{"compound": "RbNaAgSb", "space_group": "P21/m", "system": "neutral native rubidium interstitial, 32-atom cell, from the pure elements", "method": "PBEsol+D3", "remark": "doubtful: it includes the strain energy of another functional's geometry", "E_f [eV]": 0.6}
{"compound": "Hf4Zr4C7N", "space_group": "Cm", "system": "neutral vacant hafnium site (site 3 of 4), 48-atom cell, from the pure elements", "method": "r2SCAN", "E_f [eV]": 10.0}
{"compound": "Lu2Te3", "space_group": "R-3", "system": "neutral copper interstitial, 30-atom cell, Te-rich", "method": "HSE06", "remark": "doubtful: it includes the strain energy of another functional's geometry", "E_f [eV]": 1.1}
{"compound": "AgIn3Te2Se3", "space_group": "P1", "system": "neutral vacant silver site, Ag-rich", "method": "r²SCAN+rVV10", "E_f [eV]": 1.0}
{"compound": "MnNiAl2", "space_group": "I4/mmm", "system": "neutral vacant manganese site, Mn-rich", "method": "r2SCAN", "E_f [eV]": -0.2}
{"compound": "Pd21Ge8", "space_group": "I41/a", "system": "neutral vacant palladium site, site 16f at 0.05 0.34 0.73, Pd-rich", "method": "r2SCAN", "E_f [eV]": 0.9}
{"compound": "SnGe4O9", "space_group": "C2", "system": "neutral Ge interstitial, 28-atom cell, from the pure elements", "method": "HSE06", "remark": "doubtful: it includes the strain energy of another functional's geometry", "E_f [eV]": 1.8}
{"compound": "Cs3RbAg2P2", "space_group": "Pm", "system": "neutral vacant phosphorus site (9-fold site), 32-atom cell, from the pure elements", "method": "PBEsol", "remark": "doubtful", "E_f [eV]": 2.6}
{"compound": "SnGe2C", "space_group": "P-6m2", "system": "neutral vacant tin site, 32-atom cell, from the pure elements", "method": "GAM", "remark": "doubtful: it includes the strain energy of another functional's geometry", "E_f [eV]": 2.6}
{"compound": "YPd2Ga", "space_group": "Pnma", "system": "neutral vacant gallium site, Ga-rich", "method": "r2SCAN", "E_f [eV]": 2.0}
{"compound": "Lu2Zn6Th2O6S7", "space_group": "P-4m2", "system": "neutral vacant oxygen site, O-rich", "method": "r2SCAN", "E_f [eV]": 7.0}
{"compound": "Li4MgCdAs2Te", "space_group": "P3m1", "system": "neutral vacant tellurium site, Te-rich", "method": "r²SCAN+rVV10", "E_f [eV]": 4.3}
{"compound": "Ba2TiRuO6", "space_group": "P4/mmm", "system": "neutral vacant oxygen site (next to 2 Ru), 40-atom cell, from the pure elements", "method": "r²SCAN+D3(BJ)-ATM", "remark": "doubtful: it includes the strain energy of another functional's geometry", "E_f [eV]": 4.0}
{"compound": "CaLu2Po4", "space_group": "P2/m", "system": "neutral vacant polonium site (5-fold site), 28-atom cell, from the pure elements", "method": "HSE06", "remark": "doubtful: it includes the strain energy of another functional's geometry", "E_f [eV]": 3.7}
{"compound": "Rh2Pt", "space_group": "Pnma", "system": "neutral Pt vacancy, 24-atom cell, Rh-rich", "method": "BEEF-vdW", "remark": "doubtful: it includes the strain energy of another functional's geometry", "E_f [eV]": 1.4}
{"compound": "Cs2AgCl7", "space_group": "C2/m", "system": "neutral vacant chlorine site (4-fold site), 30-atom cell, from the pure elements", "method": "r²SCAN+D3(BJ)", "remark": "doubtful: it includes the strain energy of another functional's geometry", "E_f [eV]": 1.3}
{"compound": "CdZn5S2Se4", "space_group": "P3m1", "system": "neutral vacant sulfur site (next to 3 Cd and 1 Zn), 36-atom cell, from the pure elements", "method": "r2SCAN", "E_f [eV]": 2.7}
{"compound": "La3Ni8Au", "space_group": "Cm", "system": "neutral vacant lanthanum site (next to 4 La and 12 Ni), 36-atom cell, from the pure elements", "method": "PBEsol", "E_f [eV]": 1.6}
{"compound": "Ta3W3Mo2", "space_group": "P-1", "system": "neutral Mo-on-Ta antisite (next to 2 Mo and 6 W), 32-atom cell, from the pure elements", "method": "HSE06", "remark": "doubtful: it includes the strain energy of another functional's geometry", "E_f [eV]": 0.2}
{"compound": "CaCu2P2", "space_group": "P4/nmm", "system": "neutral vacant copper site (4-fold site), 30-atom cell, from the pure elements", "method": "r2SCAN", "E_f [eV]": 0.9}
{"compound": "BaAg3Al5", "space_group": "Cmcm", "system": "neutral Al vacancy, Al-rich", "method": "r2SCAN", "E_f [eV]": 0.8}
{"compound": "In3AlP2Sb2", "space_group": "Amm2", "system": "neutral phosphorus-on-antimony antisite defect (next to 2 Al and 2 In), 32-atom cell, from the pure elements", "method": "PBEsol", "E_f [eV]": -0.3}
{"compound": "CrPO5", "space_group": "Cc", "system": "neutral vacant phosphorus site, 28-atom cell, from the pure elements", "method": "mBEEF", "remark": "doubtful: it includes the strain energy of another functional's geometry", "E_f [eV]": 11.8}
{"compound": "Sn3Ge3Si", "space_group": "P1", "system": "neutral Si vacancy (site 1 of 2), 42-atom cell, from the pure elements", "method": "PET-MAD-S 1.6 (machine-learned potential)", "E_f [eV]": 1.7}